RhBe (B2) (Be richness: 0.7); PBE surface energies in the Wulff construction; surface share of the most exposed facets: 85.0 %